With MACE-MPA-0 (machine-learned potential), we obtain for BaCu2O4 [I41/a, No. 88] an isotropic shear modulus μ (Hill approximation) of 29.93 GPa, an aggregate Young's modulus Y (VRH) of 80.98 GPa, a C11 of 124.4 GPa, a C12 of 64.19 GPa, a C13 of 66.17 GPa and a C33 of 202.8 GPa.